First-principles data

Within hybrid DFT (HSE06), Ga8O27STi8 [P1] is found to have a cell volume (44 atoms) of 525.8 Å³. Within DFT (r2SCAN), Pd8Te [I4/mmm] is found to have a cell volume (18 atoms) of 280.3 Å³. AgBaSrZn [F-43m] was studied in DFT (r2SCAN), where its cell volume (Z = 4) equals 509.0 Å³. Within hybrid DFT (HSE06), MgAg2SiTe4 [I-4] is found to have a cell volume of 502.5 Å³, a number of atoms in the cell of 16 and a volume per atom of 31.41 Å³. Ge3N4O2Si [P1] was studied in DFT-PBE, where its cell volume equals 137.5 Å³, its number of formula units Z equals 1 and its volume per atom equals 13.75 Å³. Ga4B2N4AsP [Cm] was studied in DFT (r2SCAN), where its cell volume equals 285.1 Å³, its number of atoms in the cell equals 24 and its volume per atom equals 11.88 Å³. Within PW91, GeO8Sn3 [Pmmm] is found to have a cell volume of 147.4 Å³, a number of atoms in the cell of 12 and a volume per atom of 12.28 Å³. D022 Ni3V was studied in SevenNet-l3i5 (machine-learned potential), where its cell volume (Z = 2) equals 89.19 Å³. Within HSE06+D3, Sc2CI2 [P-3m1] is found to have a cell volume of 116.5 Å³ and a number of atoms in the cell of 5. GaInN2 [R-3m] was studied in DFT-PBEsol, where its cell volume (hexagonal axes, 12 atoms) equals 131.8 Å³ and its volume per atom equals 10.98 Å³. AlAuO2 [Pna21] was studied in MACE-MPA-0 (machine-learned potential), where its cell volume (Z = 4) equals 230.2 Å³ and its volume per atom equals 14.39 Å³. Within DFT (r2SCAN), CHf4N5Ta2 [P-3m1] is found to have a cell volume of 135.9 Å³ and a number of atoms in the cell of 12. Within r²SCAN+rVV10, Se5V3 [C2/c] is found to have a cell volume of 644.5 Å³ and a number of formula units Z of 4. Within r²SCAN+rVV10, Cl2IIr [Cmcm] is found to have a cell volume of 401.0 Å³, a number of atoms in the cell of 16 and a volume per atom of 25.06 Å³. Sn2SiGeO8 [Cmmm] was studied in r²SCAN+rVV10, where its cell volume equals 244.5 Å³ and its number of formula units Z equals 2. Within DFT-PBEsol, CuKTe [P-6m2] is found to have a cell volume of 84.32 Å³ and a number of atoms in the cell of 3. Within SG4, CaLa2O6Zr [R-3] is found to have a cell volume (hexagonal axes) of 440.9 Å³ and a number of formula units Z of 3. Within DFT (r2SCAN), FeTi2Zr [Cmcm] is found to have a cell volume of 274.4 Å³, a number of formula units Z of 4 and a volume per atom of 17.15 Å³. Within r²SCAN+rVV10, IIn3Te [Cmcm] is found to have a cell volume (Z = 4) of 712.6 Å³ and a volume per atom of 35.63 Å³. Within DFT (LDA), Sc2GaN3 [Immm] is found to have a cell volume of 124.9 Å³ and a number of atoms in the cell of 12. Within DFT (r2SCAN), rutile-type iridium oxide is found to have a cell volume of 63.67 Å³, a number of formula units Z of 2 and a volume per atom of 10.61 Å³. AsIn2N [R3m] was studied in DFT-PBEsol, where its cell volume (hexagonal axes) equals 255.3 Å³ and its number of formula units Z equals 3. Within DFT (r2SCAN), bct tin [I4/mmm] is found to have a cell volume (2 atoms) of 54.15 Å³. alpha-germanium selenide [Pnma] was studied in r²SCAN+D4, where its cell volume (Z = 4) equals 191.6 Å³. Ag4HfMg5 [P4/mmm] was studied in PET-OMAD-S (machine-learned potential), where its cell volume (Z = 1) equals 183.6 Å³. Within DFT (r2SCAN), Cr7N16Re [P-6m2] is found to have a cell volume of 193.4 Å³ and a number of formula units Z of 1. Within r²SCAN+rVV10, AlGeTe3 [P-31m] is found to have a cell volume (10 atoms) of 298.5 Å³ and a volume per atom of 29.85 Å³. Within DFT (r2SCAN), lithium hexafluorosilicate [P42/mnm] is found to have a cell volume of 170.1 Å³ and a number of atoms in the cell of 18. Within PET-OMat-S (machine-learned potential), vanadium dioxide [Fm-3m] is found to have a cell volume (Z = 4) of 111.0 Å³ and a volume per atom of 9.249 Å³. TiNAt [Pmmn] was studied in rev-vdW-DF2, where its cell volume equals 131.2 Å³ and its number of formula units Z equals 2. AlNb4W3 [Pmmm] was studied in MACE-MPA-0 (machine-learned potential), where its cell volume (8 atoms) equals 135.7 Å³. Within DFT (r2SCAN), Al3Si4Th2 [Cmce] is found to have a cell volume (Z = 4) of 685.4 Å³.